DFT results

With HSE06, we obtain for La<sub>2</sub>MnN<sub>3</sub> (space group Immm) a largest local moment of 3.16 Bohr magnetons, a magnetisation μ<sub>0M</sub> of 0.00 T and a lowest energy among non-FM spin configurations, referenced to FM of -170 meV per magnetic atom.
Calculations on BaCo<sub>2</sub>Ge<sub>2</sub>O<sub>7</sub> (space group Cmcm) with r²SCAN yield a largest local moment of 2.43 Bohr magnetons, a magnetisation μ<sub>0M</sub> of 0.00 T and a lowest energy among non-FM spin configurations, referenced to FM of -21 meV per magnetic atom.
Calculations on Ag<sub>9</sub>Ga<sub>3</sub>Ti<sub>4</sub> (space group P4/mmm) with r2SCAN+rVV10 (remark: the magnetic order is undecided) yield a largest local moment of 0.81 Bohr magnetons, a magnetisation μ<sub>0M</sub> of 0.00 T, an absolute value of the spin polarization at E<sub>F</sub> of 0.0 % and a lowest energy among non-FM spin configurations, referenced to FM of -1.4 meV per magnetic atom.
With r2SCAN+U, we obtain for CrCsF<sub>6</sub> (space group R-3m) (remark: the magnetic order is undecided) a largest local moment of 0.87 Bohr magnetons, a magnetisation μ<sub>0M</sub> of 0.08 T and a lowest energy among non-FM spin configurations, referenced to FM of 0.0 meV per magnetic atom.
With r²SCAN, we obtain for NpO<sub>12</sub>Sc<sub>6</sub> (space group R-3) (remark: the magnetic order is undecided) a largest local moment of 1.01 Bohr magnetons, a magnetisation μ<sub>0M</sub> of 0.05 T and a lowest energy among non-FM spin configurations, referenced to FM of 0.0 meV per magnetic atom.
Calculations on LaHgCd (space group P63/mmc) with r2SCAN+rVV10 (remark: the magnetic order is undecided) yield a largest local moment of 0.13 Bohr magnetons, a magnetisation μ<sub>0M</sub> of 0.04 T, an absolute value of the spin polarization at E<sub>F</sub> of 22 % and a lowest energy among non-FM spin configurations, referenced to FM of 4 meV per magnetic atom.
With GGA-PBE, we obtain for CrGaSe<sub>2</sub> (space group R-3m) a largest local moment of 2.97 Bohr magnetons, a magnetisation μ<sub>0M</sub> of 0.43 T, an absolute value of the spin polarization at E<sub>F</sub> of 88 % and a lowest energy among non-FM spin configurations, referenced to FM of 20 meV per magnetic atom.
Calculations on CrH<sub>3</sub>K (space group Pm-3m) with r²SCAN yield a largest local moment of 2.99 Bohr magnetons, a magnetisation μ<sub>0M</sub> of 0.79 T, an absolute value of the spin polarization at E<sub>F</sub> of 100 % and a lowest energy among non-FM spin configurations, referenced to FM of 124 meV per magnetic atom.
With r²SCAN, we obtain for Fe<sub>3</sub>MnN<sub>4</sub> (space group I-42m) a largest local moment of 3.15 Bohr magnetons, a magnetisation μ<sub>0M</sub> of 0.11 T, an absolute value of the spin polarization at E<sub>F</sub> of 63 % and a lowest energy among non-FM spin configurations, referenced to FM of -231 meV per magnetic atom.
With r2SCAN+U, we obtain for NaMnB2O5 (space group C2/c) a largest local moment of 3.33 Bohr magnetons, a magnetisation μ<sub>0M</sub> of 0.49 T and a lowest energy among non-FM spin configurations, referenced to FM of 1 meV per magnetic atom.
With r²SCAN, we obtain for TlFe4Te5 (space group C2/m) a largest local moment of 3.22 Bohr magnetons, a magnetisation μ<sub>0M</sub> of 0.00 T and a lowest energy among non-FM spin configurations, referenced to FM of -186 meV per magnetic atom.
Calculations on AgF<sub>3</sub>H (space group Pnma) with r²SCAN yield a largest local moment of 0.50 Bohr magnetons, a magnetisation μ<sub>0M</sub> of 0.00 T and a lowest energy among non-FM spin configurations, referenced to FM of -60.4 meV per magnetic atom.
With r²SCAN, we obtain for C<sub>2</sub>N<sub>2</sub>Ta<sub>3</sub>U (space group P6<sub>3</sub>/mmc) (remark: the magnetic order is undecided) a largest local moment of 1.78 Bohr magnetons, a magnetisation μ<sub>0M</sub> of 0.31 T, an absolute value of the spin polarization at E<sub>F</sub> of 40 % and a lowest energy among non-FM spin configurations, referenced to FM of 1.7 meV per magnetic atom.
With r2SCAN+U+rVV10, we obtain for Mn<sub>2</sub>(PO<sub>4</sub>)(OH)·5H<sub>2</sub>O (space group P1) a largest local moment of 4.16 Bohr magnetons, a magnetisation μ<sub>0M</sub> of 0.00 T and a lowest energy among non-FM spin configurations, referenced to FM of -21 meV per magnetic atom.
Calculations on CoGa2Se4 (space group I-4) with r²SCAN yield a largest local moment of 2.35 Bohr magnetons, a magnetisation μ<sub>0M</sub> of 0.00 T and a lowest energy among non-FM spin configurations, referenced to FM of -14 meV per magnetic atom.
Calculations on Ca4Cu2ZnSi3 (space group P21/m) with r²SCAN yield a largest local moment of 0.04 Bohr magnetons, a magnetisation μ<sub>0M</sub> of 0.02 T and an absolute value of the spin polarization at E<sub>F</sub> of 23 %.
With r2SCAN+U+rVV10, we obtain for FeCl2 (space group Pnnm) a largest local moment of 3.59 Bohr magnetons, a magnetisation μ<sub>0M</sub> of 0.00 T and a lowest energy among non-FM spin configurations, referenced to FM of -33 meV per magnetic atom. In the lab, FeCl2 (hexagonal, R-3m) shows an ordered moment of 4.4 μB (for Fe, neutron diffraction). In the lab, FeCl2 (phase not stated) shows a saturation magnetisation of 0.758 T (single crystal, along c, 1.3 K, field-induced saturation of a metamagnet).
With r2SCAN+U, we obtain for FeHO<sub>3</sub>P (space group C2/m) a largest local moment of 3.49 Bohr magnetons, a magnetisation μ<sub>0M</sub> of 0.00 T and a lowest energy among non-FM spin configurations, referenced to FM of -2 meV per magnetic atom.
With r²SCAN, we obtain for CaCo<sub>2</sub>Lu<sub>2</sub> (space group R-3m) a largest local moment of 1.53 Bohr magnetons, a magnetisation μ<sub>0M</sub> of 0.00 T, an absolute value of the spin polarization at E<sub>F</sub> of 0.0 % and a lowest energy among non-FM spin configurations, referenced to FM of -26.7 meV per magnetic atom.
With r²SCAN, we obtain for CoGaMn<sub>4</sub> (space group Pmn2<sub>1</sub>) a largest local moment of 3.62 Bohr magnetons, a magnetisation μ<sub>0M</sub> of 0.00 T, an absolute value of the spin polarization at E<sub>F</sub> of 0.0 % and a lowest energy among non-FM spin configurations, referenced to FM of -169 meV per magnetic atom.
Calculations on Ba<sub>4</sub>N<sub>7</sub> (space group P-1) with r2SCAN+rVV10 yield a largest local moment of 0.21 Bohr magnetons, a magnetisation μ<sub>0M</sub> of 0.00 T, an absolute value of the spin polarization at E<sub>F</sub> of 0.0 % and a lowest energy among non-FM spin configurations, referenced to FM of -17.1 meV per magnetic atom.
With r²SCAN, we obtain for Co<sub>3</sub>Cu<sub>2</sub>Lu (space group P6/mmm) (remark: the magnetic order is undecided) a largest local moment of 1.70 Bohr magnetons, a magnetisation μ<sub>0M</sub> of 0.62 T, an absolute value of the spin polarization at E<sub>F</sub> of 52 % and a lowest energy among non-FM spin configurations, referenced to FM of 1 meV per magnetic atom.
With r²SCAN, we obtain for Ca<sub>2</sub>CrO<sub>6</sub>W (space group P2<sub>1</sub>/c) a largest local moment of 2.19 Bohr magnetons, a magnetisation μ<sub>0M</sub> of 0.21 T, an absolute value of the spin polarization at E<sub>F</sub> of 100 % and a lowest energy among non-FM spin configurations, referenced to FM of 44 meV per magnetic atom.
Calculations on NiF4 (space group C2/m) with r²SCAN yield a largest local moment of 1.07 Bohr magnetons, a magnetisation μ<sub>0M</sub> of 0.21 T, an absolute value of the spin polarization at E<sub>F</sub> of 100 % and a lowest energy among non-FM spin configurations, referenced to FM of 1 meV per magnetic atom.